crystal; symmetry; method; result
In3AlP2Sb2; R3m; DFT-PBEsol; "unit cell volume (hexagonal axes) 682.9 Å³; number of atoms in the cell 24"
Ti6IrGa; Pm-3; DFT (LDA); unit cell volume (8 atoms) 119.4 Å³
Fr2LiInCl6; Fm-3m; HSEsol; "unit cell volume (Z = 4) 1092 Å³; volume per atom 27.30 Å³"
cubic cadmium telluride; -; Stillinger-Weber (force field); "cell volume V 271.8 Å³; number of atoms in the cell 8"
Hg2Zn6S5Se3; P3m1; PET-OMat-S (machine-learned potential); "volume of the conventional unit cell 368.5 Å³; number of formula units Z 1"
Ni4Au3Al; Fmmm; EAM (force field); "cell volume 450.3 Å³; number of formula units Z 4"
Ra2Ba2P2O; I4/mmm; r2SCAN+rVV10; "volume of the unit cell (14 atoms) 455.3 Å³; volume per atom 32.52 Å³"
PbCuF6; P-1; DFT-r2SCAN; cell volume (8 atoms) 110.4 Å³
costibite cobalt antimony sulfide; Pmn21; DFT-PBEsol; "cell volume 98.71 Å³; number of atoms in the cell 6"
AgGaTeS; Cc; r2SCAN+rVV10; "volume of the conventional unit cell 405.4 Å³; number of atoms in the cell 16; volume per atom 25.34 Å³"
TiAl3; Pmm2; PET-OMat-S (machine-learned potential); unit cell volume (Z = 1) 65.06 Å³
CuIn4; P4/nbm; MACE-MPA-0 (machine-learned potential); "volume of the conventional unit cell (Z = 2) 238.8 Å³; volume per atom 23.88 Å³"